crystal, system, functional, remark, result
Ta3AlC2(0001)/cubic GaN(111)A stack, -, r2SCAN+rVV10 with HSE06 band edges, this method failed a lab check: a barrier's change between two metals on one substrate, electron barrier 0.83 eV; hole barrier 2.17 eV
LuS(100)/BaCu2S2(100) stack, -, r2SCAN+rVV10 with HSE06 band edges, this method failed a lab check: a barrier's change between two metals on one substrate, electron barrier 0.47 eV; hole barrier 1.56 eV
Hf(10-10)/LiTa3O8(010) stack, -, r2SCAN+rVV10 with HSE06 band edges, this method failed a lab check: a barrier's change between two metals on one substrate, electron barrier 0.26 eV; hole barrier 4.65 eV
PdTe2(0001)/BaTe(100) stack, -, r2SCAN+rVV10 with HSE06 band edges, this method failed a lab check: a barrier's change between two metals on one substrate, electron barrier 1.36 eV; hole barrier 0.686 eV
TaB2/InAlAs2(001) metal-semiconductor junction, -, r2SCAN with HSE06 band edges, this method failed a lab check: a barrier's change between two contacts on one III–V crystal; this method failed a lab check: a barrier's change between two nitrides or other such compounds on Si or Ge, electron barrier 0.51 eV; hole barrier 0.85 eV
Cr2AlC(0001)/Cu2CdSiTe4(110) stack, -, r2SCAN+rVV10 with HSE06 band edges, this method failed a lab check: a barrier's change between two metals on one substrate, electron barrier 0.52 eV; hole barrier 0.62 eV
NbB(010)/PtS(101) stack, -, r2SCAN+rVV10 with HSE06 band edges, this method failed a lab check: a barrier's change between two metals on one substrate, electron barrier 0.95 eV; hole barrier 0.62 eV
MoB/SiGe(110) metal-semiconductor junction, -, r2SCAN with HSE06 band edges, this method failed its lab check, electron barrier 0.48 eV; hole barrier 0.55 eV
a-Ga0.8Zr0.2O1.6 deposited on SiGe3, -, r2SCAN with hybrid band edges, a learned potential made the glass; this method failed its lab check, electron barrier 0.645 eV; hole barrier 3.663 eV
Fd-3m Ti2C(111) on Fddd Ag2SeO4(001), -, r2SCAN+rVV10 with HSE06 band edges, this method failed a lab check: a barrier's change between two metals on one substrate, electron barrier 0.279 eV; hole barrier 1.76 eV
Sc3Si5(11-20)/Si(001) junction with Pt replacing Sc at the interface, 1.12·10¹⁴ at./cm², r2SCAN, another sort of site lies lower; an idealized interface; this method failed its lab check, electron barrier 0.13 eV; hole barrier 0.64 eV
film of Re(0001) on corundum-structured In2O3(0001), -, r2SCAN+rVV10 with HSE06 band edges, -, electron barrier -0.239 eV